{"formula": "Hf3PdPt12", "sg": "P4/mmm", "xc": "r2SCAN", "permittivity at 633 nm (ε1)": 4.1, "permittivity at 633 nm (ε2)": 37}
{"formula": "monoclinic ordered Sc3PSe1.5S0.5", "sg": "C2/m", "xc": "r2SCAN", "permittivity at 633 nm (ε1)": 1.4, "permittivity at 633 nm (ε2)": 4.3}
{"formula": "tetragonal Sc2WIr5B2", "sg": "P4/mbm", "xc": "r2SCAN", "permittivity at 633 nm (ε1)": 14, "permittivity at 633 nm (ε2)": 24}
{"formula": "tetragonal Ru2ZnAl3", "sg": "P4/mmm", "xc": "r2SCAN", "permittivity at 633 nm (ε1)": 2.7, "permittivity at 633 nm (ε2)": 21}
{"formula": "tetragonal MgIr2Al2", "sg": "P4/mbm", "xc": "r2SCAN", "permittivity at 633 nm (ε1)": -3.3, "permittivity at 633 nm (ε2)": 16}
{"formula": "tetragonal Na5Sr3", "sg": "P4/mmm", "xc": "r2SCAN", "permittivity at 633 nm (ε1)": -8.6, "permittivity at 633 nm (ε2)": 2.1}
{"formula": "tetragonal La2RhAu3Ge4", "sg": "P-4m2", "xc": "r2SCAN", "permittivity at 633 nm (ε1)": -0.78, "permittivity at 633 nm (ε2)": 17}
{"formula": "orthorhombic YZn", "sg": "Cmcm", "xc": "r2SCAN", "permittivity at 633 nm (ε1)": -7.7, "permittivity at 633 nm (ε2)": 14}
{"formula": "Ag2Au3In2", "sg": "C2/m", "xc": "r2SCAN", "permittivity at 633 nm (ε1)": -20, "permittivity at 633 nm (ε2)": 14}
{"formula": "wurtzite mercuric sulfide", "xc": "r2SCAN+rVV10", "permittivity at 633 nm (ε1)": 7.8, "permittivity at 633 nm (ε2)": 2.8}
{"formula": "orthorhombic Ni3Pt3Al2", "sg": "Pmmm", "xc": "r2SCAN", "permittivity at 633 nm (ε1)": -4.7, "permittivity at 633 nm (ε2)": 31}
{"formula": "monoclinic CaAu4Ge2", "sg": "C2/m", "xc": "r2SCAN", "permittivity at 633 nm (ε1)": -4.6, "permittivity at 633 nm (ε2)": 26}
{"formula": "tetragonal LuB2C2", "sg": "P4/mbm", "xc": "r2SCAN", "permittivity at 633 nm (ε1)": 0.96, "permittivity at 633 nm (ε2)": 6.3}
{"formula": "orthorhombic FeCo2", "sg": "Cmmm", "xc": "r2SCAN", "permittivity at 633 nm (ε1)": -1.0, "permittivity at 633 nm (ε2)": 17}
{"formula": "La2RhAuZn", "sg": "P21/m", "xc": "r2SCAN", "permittivity at 633 nm (ε1)": -1.7, "permittivity at 633 nm (ε2)": 15}
{"formula": "tetragonal La8Zn", "sg": "I4/mmm", "xc": "r2SCAN", "permittivity at 633 nm (ε1)": -20, "permittivity at 633 nm (ε2)": 23}